Calculated properties

Calculations on HgZn3Se2Te2 [Pm] with PBEsol yield a wavenumber of the lowest-lying optical phonon at the Brillouin zone centre (negative if imaginary) of 26.03 cm-1.